Computed values

TiPd3Al in Cmcm, #63 was studied in r²SCAN, where its density of states at the Fermi energy equals 0.54 per eV per atom. Within LDA+U, ordered CrS1.5Se0.5 in P3m1, #156 is found to have a cell volume per atom of 16.2 Å³/atom. Within r²SCAN+rVV10, Zn0.4In0.34Sn0.26O1.43 glass (remark: a learned potential made the glass; this method failed its lab check; its conductivities tend to be low) is found to have an AF thermal conductivity at 600 K of 0.884 W/mK. Within r²SCAN, NiCu5Zn6 in Cmmm, #65 is found to have a ħω_p (intraband, unscreened) of 8.22 eV, an unscreened plasma energy (minimum over polarisation directions) of 7.91 eV, a lowest plasmon energy of 13.50 eV, a −ε′/ε″ (633 nm) of 1.7, an opaque-surface solar absorptance α_sol of 21 % and a daylight transmission at 10 nm thickness of 45 %. Within r²SCAN+rVV10, C5H10Br2O2 in P21/c, #14 is found to have a theoretical smallest direct band-gap energy Eg,dir of 5.22 eV. La3ScO6 in R-3, #148 was studied in r²SCAN, where its shortest Sc–O distance equals 2.14 Å and its shortest La–O distance equals 2.38 Å. Within HSE, the arsenic 3d5/2 core state in GeAsSe in Pnna, #52 is found to have a binding energy with respect to the top of the valence band of 39.90 eV. Fe2Al in C2/m was studied in r²SCAN + SOC, where its spin magnetization equals 1.57 T.